Simulation summary

| Compound | Space group | System | Method | Result |
|---|---|---|---|---|
| Cs₂MgSnS₄ | I-4 | - | r²SCAN+rVV10 | hull distance 36 meV atom⁻¹; energy of cohesion 3.65 eV/atom; mass density 3.59 g/cc; spin-orbit-corrected formation energy per atom -1.258 eV/atom |
| W | Im-3m | - | r²SCAN | tungsten 5d occupation number per atom 4.9; mean energy of the filled tungsten 5d states measured from the Fermi level -3.28 eV |
| FeNb4Te4 | Pbam | - | HSE06 | computed bandgap 0.00 eV |
| L12 VCo₃ | - | Hf atom occupying a vanadium lattice site (Hf_V), 12.5% Hf | r²SCAN | lattice parameter along the a axis 3.500 Å; ⟨d⟩ from the doped site to its 12 NNs 2.553 Å; volume change per atom 2.126 % |
| YZnGe(11-28) slab | P6₃/mmc | - | r²SCAN | E_surf 1.30 J m⁻² |
| YCoSn | Pnma | - | r²SCAN | g(E_F) 0.53 per eV per atom |
| Sc₃US₆ | P2₁/m | - | HSE06 | computed minimum direct band gap 0.46 eV |
| Ir₃S₈ | R-3 | - | r²SCAN | mass density 7.53 g/cc; E_hull (compound itself excluded from the hull) -13 meV atom⁻¹; energy of cohesion 4.53 eV/atom |
| MnRh₄ | I4/m | - | r²SCAN | G-modulus 124 GPa; Young's modulus E 315 GPa |
| ordered BeGe₀.₅Si₀.₅As₂ | I-4 | O atom occupying an As lattice site (O_As), in the growth that favours it most | r²SCAN with HSE06 band edges | formation energy (charge +1, Fermi level at VBM) 3.49 eV; formation energy (charge 0, Fermi level at VBM) 3.65 eV; formation energy (charge -1, Fermi level at VBM) 4.31 eV |
| Na₄BaBr₆ | Cmcm | - | r²SCAN+rVV10 | m_e* along a 0.49 m_0; electron effective mass along the b axis 0.89 m_0 |
| Sr₂Mn₂P₂N | C2/m | - | r²SCAN | Mn–N nearest-neighbor distance 1.89 Å; Mn–P nearest-neighbor distance 2.38 Å; Sr–N nearest-neighbor distance 2.70 Å |